{"compound": "Ba4SbOTe", "space_group": "Cmcm", "method": "r2SCAN+rVV10", "unscreened plasma frequency [eV]": 2.02, "rms electron group velocity at EF [×10⁵ m/s]": 2.81, "product of resistivity and mean free path [×10⁻¹⁶ Ω m²]": 36.2, "smallest principal plasma frequency [eV]": 1.42, "maximum plasma frequency [eV]": 2.34, "resistivity × MFP along the best axis [×10⁻¹⁶ Ω m²]": 28.7}
{"compound": "TaS3", "space_group": "P21/m", "method": "r2SCAN+rVV10", "unscreened plasma frequency [eV]": 5.09, "rms electron group velocity at EF [×10⁵ m/s]": 9.02, "product of resistivity and mean free path [×10⁻¹⁶ Ω m²]": 19.4, "smallest principal plasma frequency [eV]": 1.31, "maximum plasma frequency [eV]": 8.06, "resistivity × MFP along the best axis [×10⁻¹⁶ Ω m²]": 9.17}